WPd5Cu4 (P4/mmm)
functional: EAM (force field)
remark: doubtful: it relaxed to a cell whose proportions differ from the given one's by over 8%
cell volume V (Z = 1): 141.4 Å³

InGaSb2O8 (P-1)
functional: DFT-r2SCAN
cell volume V: 138.3 Å³
number of formula units Z: 1

GaSe6Cl3 (Cm, no. 8)
functional: rev-vdW-DF2
unit cell volume (Z = 2): 683.8 Å³
volume per atom: 34.19 Å³

Mg2CdSeS2 (Cmc2_1, no. 36)
functional: DFT-HSE06
unit-cell volume (24 atoms): 592.1 Å³